Computed values

[DFT-r2SCAN] IrAsTe in P213, at 600 K: lattice thermal conductivity = 9.6 W/(m K), isotopically pure lattice thermal conductivity = 9.8 W/(m K), lattice thermal conductivity in 100 nm grains = 5.9 W/(m K), lattice thermal diffusivity = 4.7 mm²/s, isochoric heat capacity = 2.05 MJ/(m³ K), heat capacity weighted anharmonic linewidth percent of frequency = 0.49
[r²SCAN+rVV10] TlPuBr5 in C2/c: sizes of spin moments (with spin-orbit coupling, Pu) = 3.81 μB, net spin moment (with spin-orbit coupling) = 3.86 μB per formula unit
[r²SCAN+rVV10] rhodium(001) bonded to hafnium oxide (111) (baddeleyite structure) (remark: this method failed a lab check: a work of adhesion's change between two substrates): work of separation = 1.66 J/m², work of adhesion (at most twice the metal's surface energy) = 1.66 J/m², contact angle = 117 degrees
[DFT-PBEsol] CuAgB2S2Se2 in C2, +1.6% biaxial strain in the (010) plane: lowest optical phonon at the zone centre (negative if imaginary) = 33.26 cm⁻¹, mean electronic relative permittivity = 9.226, long-wavelength refractive index (mean over directions) = 3.037
[DFT-r2SCAN] Ca4AsPO in I4mm: largest Pockels coefficient = 1.39 pm/V, largest n3r = 25.0 pm/V, largest n3r over the permittivity along the field = 1.18 pm/V
[DFT-r2SCAN] NaBi5Nb4O18 in Cm: field gradient Vzz (Na) = -0.51 ×10²¹ V/m², field gradient's asymmetry (Na) = 0.32, quadrupole coupling size (Na) = 1.28 MHz, highest NQR line (Na) = 0.649 MHz
[DFT-r2SCAN] Zr2WB6 in P6/mmm: states at the Fermi level = 0.26 per eV per atom
[PET-OMat-S (machine-learned potential)] TiMo8 in I4/mmm: lowest optical phonon at the zone centre (negative if imaginary) = 140.4 cm⁻¹